Calculated properties

CdZn2S3 (space group Cmc21)
functional: HSE06 hybrid DFT
formation enthalpy: -0.90 eV/atom

Ni2Cu2Al (space group I4/mmm), -2% biaxial strain in the (001) plane
functional: DFT-LDA
DOS near E_F (about ±0.2 eV): 0.408 states/eV per atom

CdRb2CsH5 (space group #140), Ba substitutional on Rb (Ba_Rb), in equilibrium with the competing phases the host would decompose into
functional: r2SCAN with HSE06 band edges
remark: further charges may be stable
energy of formation for net charge +1 with the electron chemical potential at the VBM: -1.60 eV
energy of formation for net charge -1 with the electron chemical potential at the VBM: 5.02 eV

AuIr9Zr8Sc2Sb10 (space group #8)
functional: r2SCAN+rVV10
formation enthalpy: -1.06 eV/atom

SnSeS (space group #31)
functional: r2SCAN+rVV10 shifted to the HSE06 gap
RI (long-wavelength limit): 2.84
ε_∞: 8.09
refractive index at 589 nm: 3.23
optical anisotropy Δn in the long-wavelength limit: 0.096
birefringence at 589 nm: 0.036
threshold energy for direct absorption of 1 per micrometer: 2.01 eV

Cr2AgTe4 (111) (space group #227), terminated by half a layer of Cr over Ag
functional: r2SCAN+rVV10
work function: 4.79 eV

Pnma GdScO3(100) on F-43m AlSb(110)
functional: r2SCAN+rVV10
interface separation energy: 1.01 J/m^2
closest atomic contact across the interface: 1.75 Å
interface dipole potential step ΔV: -1.13 eV

K2B4O9H4 (space group #60)
functional: r2SCAN meta-GGA
energy separation between the two highest valence bands: 0.00 eV